Simulation summary

| Compound | Symmetry | System | Theory | Result | lab value |
|---|---|---|---|---|---|
| HfZr₃C₂Te₂ | P3m1 | - | r²SCAN | elastic shear modulus 98.2 GPa; Young's modulus E 240 GPa; Poisson coefficient 0.22; density ρ 8.40 g/cc; B 144 GPa; A^U 0.06 | - |
| Ta₂WMoC₄ | P3m1 | - | WC | average DOS within approximately ±0.2 eV of the Fermi level 0.630 states/eV per atom | - |
| BaSrCdAs₂ | Cmc2₁ | - | TM | mh* (harmonic average over directions) 0.277 m_e | - |
| 4H-silicon carbide | - | Vac_C–As_Si center | r²SCAN | trap level Et − Ev (3+/2+) 0.28 eV; trap level Et − Ev (2+/+) 0.52 eV; trap level Et − Ev (+/0) 1.61 eV; trap level Et − Ev (0/-) 2.03 eV | - |
| AgTcH₂F₈ | P1̄ | - | r²SCAN+rVV10 | Js 0.16 T | - |
| trirutile zinc antimonate | - | - | vdW-DF-cx | unit cell dimension a 4.700 Å; lattice parameter c 9.367 Å | a = 4.66, c = 9.24 Å (tetragonal) |
| C12H13ClN2O3 | P21 | - | r²SCAN+rVV10 | number of 2p electrons per carbon atom in filled states 2.8; occupied C 2p band center relative to the valence band maximum -4.39 eV; number of 1s electrons per hydrogen atom in filled states 0.7; occupied H 1s band center relative to the valence band maximum -4.81 eV; number of 2p electrons per oxygen atom in filled states 4.2; occupied O 2p band center relative to the valence band maximum -4.69 eV | - |
| Ga₇Sb₅As₂ | R3m | under 1 GPa | PBEsol | frequency of the lowest Γ-point optical mode (negative values denote imaginary frequencies) 27.08 cm^-1 | - |